Simulation summary

ZrMnAs₂ (space group P4/nmm) | r²SCAN | perceptual lightness L*: 77 | CIELAB a*: 4 | b* (CIELAB color): 3 | C*ab: 5
Co₂FeAl (110) (Fm3̄m)/InGaP₂ (100) (P4̄m2) [zincblende (110)] stack | r2SCAN+rVV10 | shortest film–substrate distance: 2.16 Å | interface dipole barrier: 0.33 eV
NaAgC₂ (space group P4/mmm) | optB86b-vdW | atomic volume: 18.2 Å3/atom
Fm-3m BaS(100) on Fm-3m CaS(100) | r2SCAN+rVV10 | W_sep: 0.380 J/m2 | shortest film–substrate distance: 3.22 Å | interface dipole barrier: -0.369 eV
BaCuIn2Ge (space group I4mm) | r²SCAN | resistivity temperature coefficient α at room temperature: 0.35 % per K | resistivity ρ at T = 77 K: 4.0 μΩ cm | resistivity of a 8 nm nanowire along the most favorable of the three axes at room temperature: 33 μΩ cm | current-weighted electron mean free path at room temperature: 11 nm | Drude scattering time τ at room temperature: 13 fs | electronic heat conductivity λe at room temperature by the Wiedemann–Franz–Lorenz law: 35 W/m·K
LuFe₂O₄ (space group C2/m) | r2SCAN+U | plasma energy ħω_p: 1.85 eV | root mean square (RMS) electron velocity on the Fermi surface: 3.34 ×10⁵ m/s | bulk resistivity × electron mean free path: 47.8 ×10⁻¹⁶ Ω m² | lowest plasma frequency ωp: 0.03 eV | highest plasma frequency ωp in any direction: 3.18 eV | ρλ product along the best axis: 16.3 ×10⁻¹⁶ Ω m²
Ba₄Sn₂SeS₇ (space group P1) | r2SCAN+D3(BJ)-ATM (remark: doubtful: it includes the strain energy of another functional's geometry) | formation energy: -1.74 eV/atom
SrFeRuO₆ (space group P312) | r2SCAN+U | second-order elastic constant C11: 220 GPa | second-order elastic constant C12: 104 GPa | second-order elastic constant C13: 63.8 GPa | second-order elastic constant C33: 116 GPa | second-order elastic constant C44: 41.9 GPa | second-order elastic constant C15: -17.2 GPa
BaSrMgP₂ (space group Cmc2₁), hole-type charge carriers | r2SCAN + SOC | maximum power factor per unit relaxation time (PF/τ) at room temperature: 8.9 ×10¹⁰ W/(m K² s) | maximum power factor per unit relaxation time (PF/τ) at 600 K: 22 ×10¹⁰ W/(m K² s) | maximum power factor per unit relaxation time (PF/τ) at 900 K: 33 ×10¹⁰ W/(m K² s)
CaIrIn4 (space group Pmma), (001) surface, 7.4 Å film | LDA (remark: doubtful: it includes the strain energy of another functional's geometry) | surface energy per unit area: 1.15 J/m2
Mg₄PdCu₃ (space group P4/mmm) | r²SCAN | hyperbolic bandwidth: 0.00 eV | mean imaginary part of the interband dielectric function from 800 to 2500 nm: 21
Tl₂UBr₄F₂ (space group C2/m) | HSE06 | highest U on-site moment magnitude within atom-centered spheres: 1.58 μB
SrCaP₂ (space group P6̄2m), Si_P, site 2e at 0 0 0.19 | r2SCAN+rVV10 with HSE06 band edges | ZPL energy for hole capture by the -1 charge state: 0.61 eV | Franck–Condon relaxation energy on hole trapping by the -1 charge state: 0.22 eV | avg. phonon energy (h⁺ capture at q = -1): 31 meV | lower limit on the Huang–Rhys factor for hole capture by a center of charge -1: 7.2 | classical nonradiative hole-trapping barrier (defect charge -1 before capture): 0.17 eV | photoluminescence peak energy for radiative recombination of a valence-band hole with the defect in charge state -1: 0.39 eV
AgMn₂InTe₄ (space group I4̄2m), -1.5% biaxial strain in the (001) plane | HSE06 (remark: without LO-TO splitting) | highest-frequency Γ mode without LO–TO splitting: 187 1/cm
BaI₂ (001) (Pnma) on CdTe (111)B (F4̄3m) | r2SCAN+rVV10 with HSE06 band edges | valence band offset ΔEv (positive if lower in CdTe): -1.63 eV | conduction band offset ΔEc (positive if lower in CdTe): 0.98 eV
CaLaNi17 (space group R3m) | r2SCAN + SOC | magnetization due to electron spin: 0.47 T
In₃AlP₄ (space group P4̄3m), v_In, in the growth that favours it most | r2SCAN with HSE06 band edges | formation energy (charge -3, Fermi level at VBM): 6.91 eV
Ni7SnSb2 (space group I4/mmm) | r²SCAN | DOS at EF with SOC: 0.31 per eV per atom
Hf2Ti4Al3C3 (space group C2/c) | r²SCAN | electronic DOS at the Fermi energy: 0.35 per eV per atom
ErSnGe (space group Cmcm) | r²SCAN | shear elastic modulus: 46.4 GPa | Young's modulus E: 115 GPa | Poisson coefficient: 0.24 | mass density: 8.60 g/cm³ | modulus of hydrostatic compression: 70.9 GPa | AU: 0.61
Ba₂InAl (space group Amm2) | r²SCAN | Re εr at 633 nm wavelength: -0.12 | ε2 at 633 nm: 13
CdSe (space group P63/m) | r2SCAN+rVV10 shifted to the HSE06 gap | computed absorption onset relative to the band gap: 0.08 eV | threshold energy for direct absorption of 10 per micrometer: 2.86 eV | direct contribution to the absorption coefficient at 589 nm: 3.7 per μm | ideal PCE at 0.5 μm absorber thickness (direct transitions only): 24.0 %
monoclinic zirconium(IV) oxide (space group P2₁/c), Si_Zr–Ti_Zr center | HSE06 (remark: the host may rearrange around Si_Zr–Ti_Zr(+2)) | defect magnetic moment μ in the q = +2 state: 2 μB
CaGaAl (space group P4/nmm) | r²SCAN | bare intraband plasma frequency ħω_p: 3.26 eV | lowest principal unscreened plasma frequency: 1.35 eV | lowest plasmon energy: 12.87 eV | fraction of incident sunlight absorbed by an opaque specimen: 45 % | fraction of daylight transmitted by a 10-nm-thick film: 13 % | hyperbolic bandwidth: 0.35 eV